First-principles data

Crystal & Symmetry & Method & Remark & Result \\
\hline
Y3ScSb2 & Ibam, No. 72 & r2SCAN+rVV10 & - & unit-cell volume (Z = 4) 642.0 Å³; volume per atom 26.75 Å³ \\
CsLuBiF7 & Cmcm & HSE06 & - & volume of the conventional unit cell 741.6 Å³; number of atoms in the cell 40; volume per atom 18.54 Å³ \\
CuCd2GaTe4 & I-4 & LDA & - & volume of the conventional unit cell 470.4 Å³; number of atoms in the cell 16; volume per atom 29.40 Å³ \\
MnP-type rhodium germanide & - & B3LYP & - & volume of the unit cell (Z = 4) 126.2 Å³ \\
W2MoSe9 & Cmmm, No. 65 & PBE & - & volume of the conventional unit cell (24 atoms) 792.9 Å³; volume per atom 33.04 Å³ \\
Mn4S3Se & Cm, No. 8 & PET-OMat-S (machine-learned potential) & not the ground state & unit-cell volume 374.1 Å³; number of formula units Z 2; volume per atom 23.38 Å³ \\
HfZr2MoN4 & P3m1, No. 156 & PET-OMat-S (machine-learned potential) & - & cell volume V 91.57 Å³; number of atoms in the cell 8 \\
SrLaAuGa & F-43m, No. 216 & MS-PBEl & - & unit cell volume (16 atoms) 441.7 Å³; volume per atom 27.61 Å³ \\